- YAlTeO6 in P-31c, substitutional F on the O site: r2SCAN with HSE06 band edges (remark: further charges may be stable) no-phonon line energy for hole trapping by the defect in charge state -1 3.70 eV, lattice reorganization energy λ (h⁺ capture, initial q = -1) 1.35 eV, mean phonon energy of the q → q + 1 hole-capture transition with q = -1 61 meV, lower limit of the Huang-Rhys parameter for hole capture at q = -1 22.1, classical energy barrier for hole capture by multiphonon emission at charge -1 1.02 eV, Eem (radiative h⁺ capture, initial charge -1) 2.35 eV
- amorphous W70Si20P10: DFT (r2SCAN) (remark: a learned potential made the glass) ρ 15.031 g/cc, mean number of nearest neighbours 11.877, bond length (mean) 2.780 angstrom, formation energy per atom (E_form) 0.122 eV atom⁻¹
- 51R-SiC: DFT (r2SCAN) (remark: signs depend on the cell's orientation) electro-optic coefficient r51 0.27 pm/V, electro-optic coefficient r13 0.25 pm/V, electro-optic coefficient r33 -0.08 pm/V, electro-optic coefficient r22 -0.03 pm/V
- stannite Ag2CdSnS4: r2SCAN+rVV10 and r2SCAN peak electromechanical coupling k² of the shear thickness mode 7.6 %, largest thin-film piezoelectric coefficient e31,f 0.44 C m⁻², maximum energy harvesting figure of merit 2.2 GPa